Task: estimate the r2SCAN result for LiNb8Rh23 [P4/mmm].
Answer: cell volume (32 atoms) 461.4 Å³

Task: estimate the LDA result for Ca2S5O [C2].
Answer: cell volume (16 atoms) 317.4 Å³ and volume per atom 19.83 Å³

Task: estimate the PBE result for Co2S3 [R-3c].
Answer: cell volume (hexagonal axes, Z = 6) 421.2 Å³

Q: What does r2SCAN give for Y2HfN3 [Immm]?
A: The cell volume is 160.9 Å³ and the number of formula units Z is 2.

Task: estimate the r2SCAN+rVV10 result for CeScCdH7 [Immm].
Answer: cell volume (40 atoms) 410.0 Å³ and volume per atom 10.25 Å³

Task: estimate the r2SCAN result for ZrNbMoN5 [C2/m].
Answer: cell volume 424.3 Å³ and number of formula units Z 4

Task: estimate the HSE06+D3 result for AuInS2 [P4_2/m].
Answer: cell volume (Z = 2) 213.6 Å³

Task: estimate the PBE result for CaF2-type AuIn2.
Answer: cell volume (Z = 4) 299.3 Å³

Task: estimate the CHGNet 0.3.0 (machine-learned potential) result for La2ScLuO6 [Pm].
Answer: cell volume (10 atoms) 148.1 Å³ and volume per atom 14.81 Å³

Task: estimate the SevenNet-l3i5 (machine-learned potential) result for ordered Hf0.5Zr0.5Mn2 [F-43m].
Answer: cell volume (24 atoms) 344.9 Å³

Q: What does r2SCAN+rVV10 give for K2U2VSe6 [C2/m]?
A: The cell volume is 648.1 Å³, the number of atoms in the cell is 22 and the volume per atom is 29.46 Å³.

Q: What does PBEsol give for ordered Sr2Hf0.5Ti0.5O4 [Cmmm]?
A: The cell volume (28 atoms) is 396.9 Å³.

Q: What does PBEsol give for ZrSnO4 [I-4m2]?
A: The cell volume is 169.0 Å³ and the number of atoms in the cell is 12.

Task: estimate the PBE result for Cu3Au-type AuAg3.
Answer: cell volume (Z = 1) 71.78 Å³

Q: What does r2SCAN+U give for Pb2UF8 [I4/mmm]?
A: The cell volume is 398.2 Å³ and the number of atoms in the cell is 22.

Task: estimate the rev-vdW-DF2 result for SnGeTeSe [Pm].
Answer: cell volume 223.3 Å³, number of formula units Z 2 and volume per atom 27.92 Å³